Calculations on La2O2Te (lanthanum oxytelluride) [P-3m1] with HSE06 yield a volume of the unit cell (Z = 1) of 112.2 Å³ and a volume per atom of 22.43 Å³.
With MACE-MPA-0 (machine-learned potential), we obtain for Ba5Ga [P4/mmm] a unit-cell volume of 317.3 Å³ and a number of atoms in the cell of 6.